First-principles data

PaRuZn₂ (space group #11) by r2SCAN meta-GGA -> magnitude of the Zn quadrupole coupling constant 7.21 MHz, highest NQR transition frequency for Zn 2.00 MHz
NaKIn₂O₂ (space group #8) by optB88-vdW -> E_form -1.31 eV atom⁻¹
ScPdP (space group #189) by HSE06 hybrid DFT -> calculated band gap 0.00 eV
SrIrZn₂ (space group #63) by r2SCAN meta-GGA -> dNN(Ir–Zn) 2.55 Å, dNN(Sr–Ir) 3.09 Å
MgWTe₃O₁₂ (space group #3) by r2SCAN meta-GGA (remark: has imaginary modes; without LO-TO splitting) -> highest Γ-point phonon frequency 870 cm-1
B2 TiCo, +3% biaxial strain parallel to (110) by PET-OMat-S (machine-learned potential) (remark: without LO-TO splitting) -> highest Γ-point phonon frequency 219 cm-1
Na₃BiO(OH)₄·2H₂O (space group #2) by HSE06 hybrid DFT -> calculated Eg (monolayer) 4.76 eV
TiAl(101) on In2O3(110) (bixbyite structure) by r2SCAN+rVV10 (remark: the interface didn't stay intact; this method failed its lab check) -> work of interfacial separation per unit area 3.12 J/m^2, W_adh (upper limit 2 × metal surface energy) 3.12 J/m^2, contact angle θ 58 deg
gallium mononitride (GaN), Sc_Ga–Mg_Ga center by HSE06 hybrid DFT (remark: shallow levels aren't counted) -> maximum stable charge 0 e, lowest charge at which the defect is stable -1 e
RbGdHgSe₃ (space group #63) by r2SCAN+rVV10 -> magnitude of the Gd quadrupole coupling constant 245 MHz, highest NQR transition frequency for Gd 123 MHz
Ba₂ZnO₃ (space group #15), V_Ba, at (0.23, 0.21, 0.35), Wyckoff 8f, defect E_form minimized over allowed chemical potentials by r2SCAN with HSE06 band edges (remark: further charges may be stable) -> E_form at the VBM (q = -1) 3.34 eV, E_form at the VBM (q = -2) 4.29 eV
Bi₈O₈Te₃S (space group #123) by HSE06 hybrid DFT (remark: doubtful) -> calculated band gap 0.28 eV
sulvanite (Cu₃VS₄), Cuᵢ, optimal growth conditions for forming the defect by r2SCAN with HSE06 band edges -> E_form at the VBM (q = +1) -0.28 eV, E_form at the VBM (q = 0) 1.12 eV
ZnNi₂O₄ (space group #88) by r2SCAN+U -> elastic stiffness C11 288 GPa, elastic stiffness C12 113 GPa, elastic stiffness C13 165 GPa, elastic stiffness C33 249 GPa, elastic stiffness C44 97.2 GPa, elastic stiffness C66 48.9 GPa
PbZrO3 (space group R-3c) by RPA@r2SCAN -> E_form -2.68 eV atom⁻¹
Ti₃TaRh₄ (space group #51) by r2SCAN meta-GGA -> average Bader volume of Ti 9.7 Å3, average Bader volume of Ta 14.0 Å3, average Bader volume of Rh 19.3 Å3
Mg₂Ge₃O₈ (space group #12), (110) facet, O-terminated, with O and Mg beneath by r2SCAN meta-GGA -> outward displacement of the outermost O atoms relative to the slab centre 0.07 Å
SrCa2MgNi (space group P4/mmm) by r2SCAN meta-GGA -> electric field gradient Vzz at Sr -0.73 ×10²¹ V/m², ηQ(Sr) 0.00, magnitude of the Sr quadrupole coupling constant 5.39 MHz, highest NQR transition frequency for Sr 0.898 MHz, electric field gradient Vzz at Ca -3.29 ×10²¹ V/m², ηQ(Ca) 0.11
HfZrS₆ (space group #6) by r2SCAN and r2SCAN+rVV10 (remark: signs depend on the cell's orientation) -> 33 component of the linear electro-optic tensor r 1.42 pm/V, 42 component of the linear electro-optic tensor r -0.39 pm/V, 13 component of the linear electro-optic tensor r -0.10 pm/V, 31 component of the linear electro-optic tensor r -0.09 pm/V, 53 component of the linear electro-optic tensor r -0.08 pm/V, 11 component of the linear electro-optic tensor r 0.05 pm/V
(Gd₀.₇₅La₀.₂₅)₂CuO₄ (space group #139), random alloy by r2SCAN meta-GGA -> E_form -2.87 eV atom⁻¹
C₁₄H₁₀Br₂Cu₂N₄ (space group #15), S_N, 8f (0.07, 0.27, 0.09), at equilibrium with the competing phases the host would decompose into by r2SCAN+rVV10 with HSE06 band edges (remark: further charges may be stable) -> E_form at the VBM (q = 0) 1.97 eV, E_form at the VBM (q = -1) 3.57 eV
In4GeSb2Te (space group I-42m) by r2SCAN+rVV10 -> me* (DOS) 0.016 m_e, conduction band effective density of states Nc at room temperature 5.1e+16 cm^-3, gap to the next-higher conduction band 1.29 eV, effective mass of a hole (m*h) 0.35 m_e, DOS effective mass m*_DOS (holes) 0.92 m_e, valence-band effective DOS at room temperature 2.2e+19 cm^-3
Ta₃VSb₁₂O₃₂ (space group #1) by HSEsol -> calculated band gap 2.55 eV
BeSiAsP (space group Cc), at 600 K by r2SCAN meta-GGA -> κL 31 W m-1 K-1, κ_lat without phonon-isotope scattering 31 W m-1 K-1, phonon thermal conductivity for a grain size of 100 nm 12 W m-1 K-1, thermal diffusivity due to phonons 14 mm²/s, CV 2.18 MJ/(m³ K), heat-capacity-weighted anharmonic linewidth-to-frequency ratio in percent 0.73